r²SCAN gives tetragonal Zr3C2N in I4/mmm a maximum ρλ over the transport axes of 15.2 ×10⁻¹⁶ Ω m².
HSE06 gives rhombohedral Na5H4F in R-3m (+1% (0001) biaxial strain) an out-of-plane strain normal to (0001) of -0.373 %.
r²SCAN gives K2Cr3As3 in Amm2 a compression modulus of 32 GPa.
r²SCAN predicts that alpha-BaAlF5 (600 K) has a 100 × F_cubic/F_harmonic at classical thermal displacements of 23, a percentage contribution of four-phonon processes to the scattering of heat-carrying phonons of 16 and a coherence contribution to lattice thermal conductivity in percent of 43.
r2SCAN with HSE06 band edges gives Mg_{Sb} in monoclinic Sb2(SO4)3 in P21/c (Wyckoff position 4e (0.35, 0.06, 0.78), at the chemical potential limit most favorable to the defect) (remark: further charges may be stable) a ΔEf(q = 0) with the Fermi energy at the VBM of 1.24 eV and a ΔEf(q = -1) with the Fermi energy at the VBM of 2.75 eV.
r2SCAN+rVV10 gives FeB(001) on NaNO3(11-20) a closest atomic contact across the interface of 1.84 Å and an interface dipole Δ of -0.48 eV.
r²SCAN predicts that a random substitutional alloy of BaMo0.25W0.75O4 in I41/a has an average molybdenum–oxygen nearest-neighbour (NN) separation of 1.77 Å and an average tungsten–oxygen nearest-neighbour (NN) separation of 1.78 Å.
r²SCAN predicts that monoclinic AgGaTeS in Cc has a lattice thermal conductivity along the a axis at 300 K from the Boltzmann transport equation with r2SCAN of 0.99 W/m-K, a b-axis lattice thermal conductivity at 300 K from the Boltzmann transport equation with r2SCAN of 0.95 W/m-K, a r2SCAN BTE lattice thermal conductivity along c at 300 K of 1.21 W/m-K, a mean free path above which phonons carry half of the heat at 300 K (Boltzmann transport, r²SCAN) of 35.1 nm, a lattice contribution to the thermal conductivity at 300 K (directional average, single isotope per element, r2SCAN + BTE) of 1.02 W/m-K and a four-phonon contribution to the total scattering rate of heat-carrying phonons at 300 K (BTE, r2SCAN) of 21.0 %.
PBEsol+DMFT predicts that N substituting for C in Mn2ZnC in P63/mmc (25% N) has a largest persistent d-electron local moment in the paramagnet of 2.132 μB and a max. instantaneous d moment of 2.753 μB.
HSE06 predicts that Mg_{Y} in hexagonal Y3CuGeSe7 in P63 (remark: further charges may be stable) has a (-1/0) charge transition level above the VBM of 0.32 eV and a (-1/0) charge transition level below the CBM of 1.74 eV.
r2SCAN+rVV10 gives trigonal Rb2LuScS4 in P-3m1 an absolute value of eQV_zz/h at the lutetium nucleus of 210 MHz, a highest pure quadrupole resonance frequency of lutetium of 45.0 MHz, an EFG tensor eigenvalue Vzz for Sc of 0.89 ×10²¹ V/m², a ηQ(Sc) of 0.00, an absolute value of eQV_zz/h at the scandium nucleus of 4.74 MHz and a highest pure quadrupole resonance frequency of scandium of 1.02 MHz.
r2SCAN with HSE06 band edges predicts that Zn on Mo's site in Sr2ZnMoO6 in I4/m (in the growth that favours it most) has a ΔEf(q = -4) with the Fermi energy at the VBM of 11.63 eV.
r2SCAN+rVV10 with HSE06 band edges predicts that Bi2Te2S(0001)/TaON(100) has a valence band offset of Bi2Te2S with respect to TaON of 2.19 eV and a conduction band offset of Bi2Te2S with respect to TaON of -0.655 eV.
PET-OMat-S (machine-learned potential) gives a neutral Ti vacancy (site 3 of 4) in Ti6NbBi in Amm2 (32-atom cell, from the pure elements) a formation energy of 1.59 eV.
r2SCAN+rVV10 gives a (-111) slab of triclinic ordered SnSe1.5S0.5 in P-1 (outermost layer 2 Se, subsurface 2 Sn) a mean in-plane tensile surface stress of 0.5 N/m.
r2SCAN+rVV10 predicts that monoclinic La6SbAs2Te3 in C2/m has a D(EF) of 0.42 per eV per atom.